Compound	Space group	System	Theory	Remark	Result
Ba2HgP2	I4/mmm	-	DFT (PBEsol)	-	isotropic shear modulus μ (Hill approximation) 9.92 GPa; polycrystalline Young's modulus (Hill) 26.79 GPa; elastic tensor component C11 62.71 GPa; elastic tensor component C12 27.72 GPa; elastic tensor component C13 3.93 GPa; elastic tensor component C33 72.32 GPa
CrCo3	Pmmm	-	MACE-MPA-0 (machine-learned potential)	-	isotropic shear modulus μ (Hill approximation) 114.6 GPa; polycrystalline Young's modulus (Hill) 292.3 GPa; ν (Hill average) 0.276; longitudinal wave velocity of the polycrystalline aggregate 6.482 km s⁻¹; isotropic aggregate V_S 3.608 km s⁻¹; Debye temperature from elastic constants 541.3 K
Cd6TeS4Se	Cm	-	SevenNet-0 (machine-learned potential)	-	isotropic shear modulus μ (Hill approximation) 12.69 GPa; polycrystalline Young's modulus (Hill) 34.81 GPa; max. Γ phonon freq. (computed cell) 249.7 1/cm; mixing energy relative to Cd6S5Se and Cd6Te5Se in the P31m structure 8.736 meV/atom; ν (Hill average) 0.371; longitudinal wave velocity of the polycrystalline aggregate 3.542 km s⁻¹
V2Mn3CoSi2	R3m	-	DFT (PBEsol)	-	isotropic shear modulus μ (Hill approximation) 147.0 GPa; polycrystalline Young's modulus (Hill) 373.3 GPa; elastic tensor component C11 466.3 GPa; elastic tensor component C12 173.9 GPa; elastic tensor component C13 170.4 GPa; elastic tensor component C33 469.8 GPa
La2NiSi3	P-62m	-	PET-OMat-S (machine-learned potential)	-	isotropic shear modulus μ (Hill approximation) 28.24 GPa; polycrystalline Young's modulus (Hill) 75.65 GPa; elastic tensor component C11 101.8 GPa; elastic tensor component C12 61.31 GPa; elastic tensor component C13 58.39 GPa; elastic tensor component C33 157.2 GPa
CaRh2O6	P-31m	-	r2SCAN meta-GGA	doubtful	isotropic shear modulus μ (Hill approximation) 30.14 GPa; polycrystalline Young's modulus (Hill) 82.85 GPa; elastic tensor component C11 196.5 GPa; elastic tensor component C12 152.6 GPa; elastic tensor component C13 75.18 GPa; elastic tensor component C33 104.0 GPa
Cr7Ru	I4/mmm	-	MACE-MPA-0 (machine-learned potential)	-	isotropic shear modulus μ (Hill approximation) 115.7 GPa; polycrystalline Young's modulus (Hill) 292.9 GPa; elastic tensor component C11 357.8 GPa; elastic tensor component C12 146.2 GPa; elastic tensor component C13 124.2 GPa; elastic tensor component C33 373.3 GPa
Sr2LuAsO6	C2/m	using the Sr2LuSbO6 cell parameters	MACE-MPA-0 (machine-learned potential)	-	isotropic shear modulus μ (Hill approximation) 59.11 GPa; polycrystalline Young's modulus (Hill) 147.3 GPa; ν (Hill average) 0.246; longitudinal wave velocity of the polycrystalline aggregate 5.335 km s⁻¹; isotropic aggregate V_S 3.096 km s⁻¹; Debye temperature from elastic constants 424.1 K
Rb3SbSeTe3	R3m	-	PET-OMat-S (machine-learned potential)	-	isotropic shear modulus μ (Hill approximation) 4.59 GPa; polycrystalline Young's modulus (Hill) 11.85 GPa; elastic tensor component C11 16.19 GPa; elastic tensor component C12 7.16 GPa; elastic tensor component C13 4.34 GPa; elastic tensor component C33 20.83 GPa
AlP3	R-3m	-	GFN1-xTB (tight binding)	-	isotropic shear modulus μ (Hill approximation) 55.02 GPa; polycrystalline Young's modulus (Hill) 135.9 GPa; elastic tensor component C11 176.1 GPa; elastic tensor component C12 52.33 GPa; elastic tensor component C13 50.53 GPa; elastic tensor component C33 121.2 GPa
Sr2CoPO6	Fm-3m	-	PET-OMat-S (machine-learned potential)	-	isotropic shear modulus μ (Hill approximation) 73.47 GPa; polycrystalline Young's modulus (Hill) 185.6 GPa; ν (Hill average) 0.263; longitudinal wave velocity of the polycrystalline aggregate 6.527 km s⁻¹; isotropic aggregate V_S 3.699 km s⁻¹; Debye temperature from elastic constants 547.9 K
Hf2TiSe4S2	P-1	-	rVV10	-	isotropic shear modulus μ (Hill approximation) 23.49 GPa; polycrystalline Young's modulus (Hill) 58.15 GPa; max. Γ phonon freq. (computed cell) 297.9 1/cm; mixing energy relative to Hf2TiSe6 and Hf2TiS6 in the R-3 structure 1.385 meV/atom; ν (Hill average) 0.238